* LiNi2FeO4 in I4/mmm: a learned potential, quasi-harmonic to first order, at constant pressure, on a structure that the potential relaxed and DFT didn't heat capacity at constant pressure at 300 K by a learned potential 159.2 J/(mol K)
* InAl2PAs2 in I-4m2, No. 119: GGA-PBEsol lowest optical phonon frequency at Γ (imaginary shown as negative) 62.51 cm-1, mean coefficient of linear thermal expansion at T = 300 K 3.962 ppm/K, mean Gruneisen parameter ⟨γ⟩ (300 K) 0.537, isobaric heat capacity C_p at T = 300 K 133.98 J/(mol K), S(298.15 K) 176.16 J/(mol K)